Calculated properties

Q: What does DFT-LDA give for BaCaN<sub>4</sub> [C2/m]?
A: The magnetic moment is 0.00 μB/formula unit.